Calculated properties

SevenNet-l3i5 (machine-learned potential) gives PtNiGe2 in Pmn21 a unit cell volume (Z = 2) of 122.0 Å³.

DFT-PBE predicts that NbW3 in Fm-3m has a unit cell volume (16 atoms) of 263.7 Å³ and a volume per atom of 16.48 Å³.

r²SCAN+rVV10 gives Zr3TiCo2Ni2Ge4 in Pm a unit cell volume (12 atoms) of 178.5 Å³ and a volume per atom of 14.88 Å³.

PET-MAD-S 1.6 (machine-learned potential) predicts that Mg3SSeTe in Imm2 has a unit cell volume of 327.3 Å³ and a number of atoms in the cell of 12.

revPBE gives TiN in F-43m a unit cell volume (8 atoms) of 98.71 Å³ and a volume per atom of 12.34 Å³.

r²SCAN+rVV10 gives ZrCl2F in Cmcm a unit cell volume (Z = 4) of 370.7 Å³.

DFT-PBEsol predicts that TaW2Mo4 in I4mm has a unit cell volume (14 atoms) of 220.1 Å³.

MACE-MPA-0+D3(BJ) (machine-learned potential) predicts that Ag2ZnSiO4 in I-4 has a unit cell volume of 210.4 Å³ and a number of formula units Z of 2.